DFT results

Formula & Space group & Method & Total magnetic moment per atom [Bohr magnetons per atom] \\
\hline
monoclinic Co$_4$Hf$_5$ & C2/m & r²SCAN & 0.00 \\
Y4NiTeSe2 & P2/m & r²SCAN+rVV10 & 0.00 \\